Crystal, Space group, System, Theory, Result, measured
RhPSe, Pca21, -, HISS, calculated HISS band gap 2.15 eV; offset of the lowest direct gap above the band gap calculated with HISS 0.47 eV, -
C₇Nb₈, No. 225, -, r²SCAN, integrated solar absorptance A_sol of an optically flat surface 42 %; quasi-static Q_LSPR (−ε1/ε2) at 633 nm 0.00; optical reflectivity at a wavelength of 633 nm 51 %; difference in reflectivity between polarization directions at a wavelength of 633 nm 0 points; ratio of the second-largest to the largest principal plasma energy 1, -
Bi₂O₁₁Pb₂U₂, No. 6, -, r²SCAN, net spin moment 0.0 Bohr magnetons per atom, -
rocksalt lithium fluoride, -, uniaxial strain ∥ [001]: +0.5%, GW (G0W0@PBE), calculated minimum direct energy gap 13.49 eV, unstrained LiF (Fm-3m): band gap 14.0 eV (approximate value)